Simulation summary

## Zn₃Hg₃S₂Te₄ in P3m1, trigonal
r2SCAN results
lowest optical-branch frequency at the BZ center (negative for an imaginary mode): 14.04 cm⁻¹

## RuAu3 in Cmmm
BEEF-vdW results
remark: without LO-TO splitting
maximum zone-center phonon frequency (no LO-TO splitting): 156 cm⁻¹